Computed values

compound; space group; theory; remark; result
MoZr2N; C2/m; N12; -; "cell volume 130.4 Å³; number of formula units Z 2; volume per atom 16.30 Å³"
LaY4Pd14; P-1, #2; DFT-r2SCAN; -; "cell volume 345.0 Å³; number of formula units Z 1"
La2BiAlO6; I4/m, #87; DFT-PBEsol; -; "cell volume 269.0 Å³; number of formula units Z 2"
FeCoPt2B4; Pm, #6; SevenNet-l3i5 (machine-learned potential); doubtful: it relaxed to a cell whose proportions differ from the given one's by over 8%; "cell volume (8 atoms) 77.54 Å³; volume per atom 9.692 Å³"
Ra2GaF7; C2/m, #12; r2SCAN+rVV10; -; "cell volume 331.8 Å³; number of formula units Z 2"
LaScO3; R3c; DFT-HSE06; -; "cell volume (hexagonal axes, 30 atoms) 402.3 Å³; volume per atom 13.41 Å³"
Heusler ZrCu2In; -; r2SCAN+SOC; -; cell volume (Z = 4) 260.4 Å³
SrGaB2S6; R-3; DFT-PBEsol; -; cell volume (hexagonal axes, Z = 3) 629.9 Å³
TiNbMoIr; F-43m, #216; DFT-PBEsol; -; cell volume (16 atoms) 246.2 Å³
KInCl3F; Pmmn, #59; DFT-r2SCAN; -; "cell volume (Z = 2) 337.4 Å³; volume per atom 28.12 Å³"
Sr3Fe2O5; Immm; DFT-HSE06; -; cell volume (20 atoms) 290.0 Å³
AsP; R3m, #160; r2SCAN+D3(BJ); -; cell volume (hexagonal axes, 6 atoms) 112.4 Å³
Mn8CoNiPt6; Ama2, #40; DFT-r2SCAN; -; "cell volume 1796 Å³; number of formula units Z 8"
AlBN2; P3m1, #156; PET-OMat-S+D3(BJ) (machine-learned potential); -; "cell volume 32.81 Å³; number of atoms in the cell 4"
Nb4W2Si3Ge; Imma, #74; PET-MAD-S 1.6 (machine-learned potential); -; cell volume (40 atoms) 616.4 Å³
Ag2P2Te5S; C2, #5; DFT-PBE; -; cell volume (20 atoms) 582.0 Å³
18R-ZnS; R3m; Stillinger-Weber (force field); -; "cell volume (hexagonal axes) 711.0 Å³; number of atoms in the cell 36"
Ti4Co3IrSb4; P-43m, #215; DFT-HSE06; -; cell volume (Z = 1) 204.5 Å³
Fe2Ir2O7; Fd-3m, #227; DFT-PBEsol; not the ground state; "cell volume 905.6 Å³; number of formula units Z 8"
Ca6Ti6GeF40; C2/m; DFT-HSE06; -; "cell volume 1950 Å³; number of formula units Z 2"
Cs2SnH6; P-3m1, #164; DFT-HSE06; -; "cell volume 167.7 Å³; number of formula units Z 1"
Pb3ZnS2Te2; P4/mmm, #123; MACE-MPA-0 (machine-learned potential); -; "cell volume (8 atoms) 237.1 Å³; volume per atom 29.63 Å³"
AuSeO3; P-1, #2; r2SCAN+rVV10; -; cell volume (10 atoms) 161.7 Å³
InAl2PAs2; I-4m2; DFT-r2SCAN; -; cell volume (Z = 2) 284.4 Å³